Simulation summary

According to r²SCAN, NaVWO6 [Cc] has an ε_elec from r2SCAN of 4.58.
According to rVV10, GeSe2 [P63mc] (on the lattice of SnSe2) (remark: without LO-TO splitting) has an ω_max(Γ) of 225 1/cm.